ZrTiPd (space group P4/nmm, #129), slab: large; DFT (r2SCAN) (remark: −2.76 eV and −2.57 eV on other faces); E_ads of OH (r2SCAN): -1.964 eV